β-W(100)/ZnO(10-10) interface by r2SCAN+rVV10 with HSE06 band edges (remark: this method failed a lab check: a barrier's change between two metals on one substrate) -> electron barrier 0.07 eV, hole barrier 2.45 eV; vs expt.: W on ZnO: Schottky barrier for electrons = 0.49 eV ((0001) face, UV ozone cleaned, air exposed; ideality factor 3.2, I-V)
YbSi2(11-20)/Mg3Sb2(10-11) interface by r2SCAN+rVV10 with HSE06 band edges (remark: this method failed a lab check: a barrier's change between two metals on one substrate) -> electron barrier 0.527 eV, hole barrier -0.00969 eV
TaO2(110)/tetragonal GeO2(100) interface by r2SCAN+rVV10 with HSE06 band edges (remark: this method failed a lab check: a barrier's change between two metals on one substrate) -> electron barrier -0.51 eV, hole barrier 4.26 eV
CaPb3 on a 3C-SiC(001) substrate by r2SCAN with HSE06 band edges (remark: this method failed its lab check) -> electron barrier 0.28 eV, hole barrier 1.94 eV